First-principles data

Zn<sub>2</sub>VN<sub>3</sub> (Cmc2<sub>1</sub>) / r²SCAN / unit cell volume (24 atoms): 275.5 Å³ / volume per atom: 11.48 Å³
Mg2GdAu (I4/mmm) / r²SCAN / unit cell volume (Z = 2): 165.8 Å³ / volume per atom: 20.73 Å³
Ag<sub>4</sub>VO<sub>4</sub> (I-4) / GGA-PBEsol / cell volume: 258.0 Å³ / number of atoms in the cell: 18
PbGe<sub>3</sub>Se<sub>4</sub> (Pm) / optB88-vdW / cell volume V: 216.0 Å³ / number of atoms in the cell: 8
Sc<sub>2</sub>MgAu<sub>2</sub>Zn<sub>2</sub>Al (P-4m2) / r²SCAN / cell volume (Z = 1): 138.3 Å³
TiMo4 (C2/m) / r²SCAN / unit cell volume: 156.8 Å³ / number of atoms in the cell: 10
Sr<sub>2</sub>CuGe (R3m) / LDA / cell volume V (hexagonal axes, 12 atoms): 364.8 Å³
CeFeB<sub>4</sub> (Pbam) / r²SCAN / unit-cell volume (24 atoms): 242.6 Å³
K3SmAs2S8 (C2/c) / MS2 / conventional cell volume (Z = 4): 1585 Å³ / volume per atom: 28.31 Å³
InAl<sub>5</sub>As<sub>6</sub> (P3m1) / PET-OMAD-S+D3(BJ) (machine-learned potential) / unit-cell volume (12 atoms): 276.5 Å³
Ti2CoPt2Si4 (P-3m1) / r²SCAN / volume of the conventional unit cell (9 atoms): 140.0 Å³
LaAgTiO<sub>4</sub> (P4/nmm) / r²SCAN / volume of the unit cell: 187.2 Å³ / number of atoms in the cell: 14